DFT results

[r2SCAN+rVV10] NaRaPS4 (space group P21/m): energy above hull = 45 meV/atom, cohesive energy = 3.94 eV/atom, density = 3.49 g/cm³, formation energy with spin-orbit coupling = -1.274 eV/atom